Computed values

Compound; Symmetry; System; Method; Electron effective mass [m_e]
CaCdI₄; P2/m, No. 10; two-dimensional crystal, thickness of 4 layers; PBE+D3(BJ); 0.46
PbBrCl; P4/nmm; -; DFT (LDA); 0.45
HfZrSe4; P21/m; -; GLLB-SC; 0.39
Zn₃MoN₄; Pmc2₁, No. 26; -; DFT-PBEsol; 0.85
KBiHf2O6; P4/mmm; -; DFT-PBEsol; 0.44
TiOS; P213; on the lattice of ZrOS; DFT-PBEsol; 1.63
rhombohedral sodium azide; -; uniaxial [0001] strain of +3%; mBJ; 2.04
ZnIn₂GeO₆; R3, No. 146; -; DFT (r2SCAN); 0.22